First-principles data

Task: estimate the DFT (r2SCAN) result for glassy Ti0.62N0.26Zn0.12 (remark: a learned potential made the glass; some cells are partly ordered).
Answer: DOS(EF) 0.67 per eV per atom and bare band specific-heat coefficient γb 1.9 ×10⁻⁴ k_B/K per atom

Q: What does PBEsol+DMFT give for TiSe2 (titanium diselenide) (P6_3mc) (-3% biaxial strain in the (0001) plane)?
A: The Sommerfeld parameter γ is 2.877 mJ/(mol K²).

Q: What does DFT (r2SCAN) give for Sr2MgAg (P4/mmm)?
A: The energy above hull (E_hull) is 64 meV atom⁻¹, the cohesion energy is 2.17 eV atom⁻¹, the Fermi-level density of states is 0.85 per eV per atom, the bare Sommerfeld coefficient is 8.00 mJ/(mol K²) and the ρ is 3.86 g/cc.

Q: What does DFT (r2SCAN) give for Mg2BN2Cl (Pbca)?
A: The entropy of lattice vibrations at 50 K is 7.2 J/(mol K), the entropy of lattice vibrations at 100 K is 28.8 J/(mol K), the entropy of lattice vibrations at 200 K is 75.0 J/(mol K), the entropy of lattice vibrations at 298 K is 114.0 J/(mol K), the entropy of lattice vibrations at 600 K is 198.0 J/(mol K) and the entropy of lattice vibrations at 1000 K is 268.2 J/(mol K).